| Crystal | Space group | Theory | Remark | Result |
|---|---|---|---|---|
| VK3O4 | I-42m, No. 121 | GGA-PBEsol | - | unit cell volume (16 atoms) 315.9 Å³ |
| C4H2N2O4 | P2_1/c, No. 14 | SevenNet-0+D3(BJ) (machine-learned potential) | doubtful: it relaxed to a cell whose proportions differ from the given one's by over 8% | unit cell volume (Z = 2) 237.3 Å³ |
| SnAuAg2 | Pmm2, No. 25 | GGA-PBEsol | - | unit cell volume 146.0 Å³; number of formula units Z 2; volume per atom 18.25 Å³ |
| RuPbSrBaO6 | F-43m, No. 216 | MACE-MPA-0 (machine-learned potential) | not the ground state | unit cell volume (40 atoms) 603.4 Å³ |